Calculated properties

Q: What does r²SCAN give for Au2 Mn1 [C2/m]?
A: The mean distance from the Au site to its 12 nearest neighbours is 2.886 Å.